[r2SCAN] Zr4RhGe [I422] (remark: doubtful): free-carrier plasma energy in the ab plane = 1.756 eV